compound, symmetry, system, method, remark, result
C5H7N3OS, P-1, -, r2SCAN+rVV10 shifted to the HSE06 gap, -, onset of direct absorption at 1 per μm 5.09 eV; computed onset above band gap 0.04 eV; onset of direct absorption at 10 per μm 5.13 eV; direct absorption at 589 nm 0.00 per μm; efficiency of an ideal solar cell 0.5 μm thick by direct absorption 0.0 %
Ca2FeO6Sb, "P21/m, no. 11", -, r2SCAN+U, -, electron density of states mass 28 m_e; effective density of conduction states at 300 K 3.7e+21 per cm³; distance to the next conduction band of its spin 0.00 eV; hole mass 2.3 m_e; hole density of states mass 9.1 m_e; effective density of valence states at 300 K 6.9e+20 per cm³
CuAu-ordered GaAlN2, P-4m2, electrons, HSE06 with spin–orbit coupling, -, Seebeck coefficient at 900 K (doping 1e+18 per cm³) -492 μV/K; Seebeck coefficient at 900 K (doping 1e+19 per cm³) -300 μV/K; Seebeck coefficient at 900 K (doping 1e+20 per cm³) -149 μV/K
monoclinic zirconia, "P21/c, no. 14", F_{i}-Y_{Zr}, r²SCAN, Y_Zr–F_i can rearrange into a lower defect, metastable transition level above valence band (-1/-2) 0.93 eV